Computed values

derived from AMSET without the carriers' screening of phonons (r2SCAN's bands fitted to HSE06's, with spin-orbit coupling), and from the phonons' Boltzmann equation (r2SCAN) run on SrP3 (space group C2/m) finished: dimensionless figure of merit at 600 K, optimised over electron concentration, with the phonon thermal conductivity scaled from 300 K = 0.448